Computed values

| Formula | Symmetry | Case | Method | Adsorption energy of whole N2 in RPBE [eV] |
|---|---|---|---|---|
| ZrCoSn intermetallic | Pnma | (101) face | RPBE | -0.77 |